First-principles data

With r2SCAN, we obtain for FrCm(SO₄)₂ (No. 147) a largest spin magnetic moment in an atom-centered sphere of 6.42 μB. With r2SCAN+U, we obtain for TaCoSr₄O₈ (No. 65) a Pugh's ratio B/G of 1.68, a speed of longitudinal sound waves of 6.33 km/s, a vt of 3.65 km/s, a Debye sound velocity vD of 4.05 km/s, a Debye temp. of 507 K and a κph,min of 1.3 W/mK.